First-principles data

| crystal | symmetry | case | functional | remark | result |
|---|---|---|---|---|---|
| MgSe | Fddd, No. 70 | NSP calculation | r2SCAN | - | atomic volume 32.3 Å^3/atom |
| amorphous hafnium barium lanthanum oxide (Ba/(Hf+Ba+La) = 0.34, La/(Hf+Ba+La) = 0.26) | - | - | r2SCAN+rVV10 | a learned potential made the glass | electronic contribution to the dielectric constant 3.91; static permittivity ε$_{s}$ 19.1 |
| CrPb$_{2}$O$_{5}$ | C2/m, No. 12 | - | r2SCAN | - | electron effective mass 2.00 m0 |
| Ga$_{3}$Pt$_{2}$Ba$_{4}$ | C2/m, No. 12 | - | r2SCAN | - | average Bader volume of Ba 34.3 Å3; average Bader volume of Pt 28.9 Å3; average Bader volume of Ga 25.3 Å3 |
| RhGe$_{2}$ | I4/mcm, No. 140 | - | r2SCAN | - | reflectivity for light of wavelength 450 nm 47 %; reflectivity for light of wavelength 550 nm 51 %; reflectivity for light of wavelength 633 nm 56 %; reflectivity for light of wavelength 650 nm 57 % |
| PtHfS$_{2}$Se$_{2}$ | Cm, No. 8 | - | optB88-vdW | - | theoretical E$_{g}$ 0.32 eV |
| TiZnN$_{2}$ | I$\bar{4}$2d, No. 122 | - | r2SCAN | - | maximum Pockels coefficient r$_{max}$ 6.12 pm/V; maximum electro-optic figure of merit n³r 122 pm/V; largest n³r divided by the dielectric constant along the field 8.41 pm/V |
| Mo(110) (Im$\bar{3}$m) on MoTe$_{2}$(001) (P2$_{1}$/m) | - | - | r2SCAN+rVV10 | - | work per unit area to separate the interface into two free surfaces 1.73 J/m²; shortest nearest-neighbor distance across the interface 2.65 Å; contact potential difference Φ(Mo) − Φ(MoTe$_{2}$) -0.180 eV |